K3Cr2VTe6 (C2/m, no. 12)
functional: r2SCAN+rVV10
Te 5s electron count per atom (filled states): 1.8
normalized first moment of the occupied Te 5s projected density of states about E_F: -10.89 eV
Te 5p electron count per atom (filled states): 4.8
normalized first moment of the occupied Te 5p projected density of states about E_F: -2.49 eV

MgHfPt2 (Fm-3m, no. 225)
functional: DFT (r2SCAN)
Hf 5d electron count per atom (filled states): 3.1
normalized first moment of the occupied Hf 5d projected density of states about E_F: -3.50 eV
Pt 5d electron count per atom (filled states): 9.1
normalized first moment of the occupied Pt 5d projected density of states about E_F: -3.88 eV

Ba2IrZnN (P4/mmm, no. 123)
functional: r2SCAN+rVV10
N 2p electron count per atom (filled states): 4.2
normalized first moment of the occupied N 2p projected density of states about E_F: -4.80 eV

SrCaAg (C2/m, no. 12)
functional: DFT (r2SCAN)
Ag 4d electron count per atom (filled states): 9.9
normalized first moment of the occupied Ag 4d projected density of states about E_F: -4.96 eV

PbBiBS4 (P2_1, no. 4)
functional: r2SCAN+rVV10
B 2p electron count per atom (filled states): 2.3
S 3p electron count per atom (filled states): 4.5
occupied S 3p band centre relative to the VBM: -2.21 eV

Ba6In2O (P2_1/c, no. 14)
functional: DFT (r2SCAN)
O 2p electron count per atom (filled states): 5.3
normalized first moment of the occupied O 2p projected density of states about E_F: -4.04 eV

La2Cu4InGa3 (P-4m2)
functional: DFT (r2SCAN)
In 5s electron count per atom (filled states): 1.1
normalized first moment of the occupied In 5s projected density of states about E_F: -5.67 eV
In 5p electron count per atom (filled states): 2.2
normalized first moment of the occupied In 5p projected density of states about E_F: -2.76 eV
Ga 4s electron count per atom (filled states): 1.3
normalized first moment of the occupied Ga 4s projected density of states about E_F: -6.28 eV

VFeCo2 (P4/mmm, no. 123)
functional: DFT (r2SCAN)
V 3d electron count per atom (filled states): 3.9
normalized first moment of the occupied V 3d projected density of states about E_F: -2.68 eV
Fe 3d electron count per atom (filled states): 6.8
normalized first moment of the occupied Fe 3d projected density of states about E_F: -2.92 eV
Co 3d electron count per atom (filled states): 7.9
normalized first moment of the occupied Co 3d projected density of states about E_F: -2.39 eV

Ti2FeGa (P4/mmm, no. 123)
functional: DFT (r2SCAN)
Ga 4p electron count per atom (filled states): 2.6
normalized first moment of the occupied Ga 4p projected density of states about E_F: -3.14 eV

IrCu2Ga8 (C2/m, no. 12)
functional: DFT (r2SCAN)
Ir 5d electron count per atom (filled states): 8.1
normalized first moment of the occupied Ir 5d projected density of states about E_F: -3.36 eV
Cu 3d electron count per atom (filled states): 9.7
normalized first moment of the occupied Cu 3d projected density of states about E_F: -3.46 eV
Ga 4s electron count per atom (filled states): 1.1
normalized first moment of the occupied Ga 4s projected density of states about E_F: -6.44 eV

FeVTe4 (Pmn21)
functional: r2SCAN+rVV10
Te 5p electron count per atom (filled states): 4.3
normalized first moment of the occupied Te 5p projected density of states about E_F: -3.18 eV

RbPrCr2O8 (P-3m1, no. 164)
functional: DFT (r2SCAN)
O 2p electron count per atom (filled states): 4.7
occupied O 2p band centre relative to the VBM: -1.75 eV

Rb2Sn2S5 (C2/c, no. 15)
functional: r2SCAN+rVV10
Rb 4p electron count per atom (filled states): 6.0
occupied Rb 4p band centre relative to the VBM: -9.77 eV
Sn 5s electron count per atom (filled states): 1.2
occupied Sn 5s band centre relative to the VBM: -7.62 eV
Sn 5p electron count per atom (filled states): 2.0
S 3p electron count per atom (filled states): 4.8

Y3Si2O6Cl5 (C2/m, no. 12)
functional: DFT (r2SCAN)
Y 4d electron count per atom (filled states): 1.2
occupied Y 4d band centre relative to the VBM: -2.20 eV
Si 3p electron count per atom (filled states): 0.9
occupied Si 3p band centre relative to the VBM: -4.44 eV
O 2p electron count per atom (filled states): 5.1
occupied O 2p band centre relative to the VBM: -2.60 eV

Cs3Tb3PuS8 (R-3m, no. 166)
functional: r2SCAN+rVV10
S 3p electron count per atom (filled states): 4.8
occupied S 3p band centre relative to the VBM: -1.75 eV

La6AgAl2 (Immm, no. 71)
functional: DFT (r2SCAN)
Al 3p electron count per atom (filled states): 2.1
normalized first moment of the occupied Al 3p projected density of states about E_F: -1.33 eV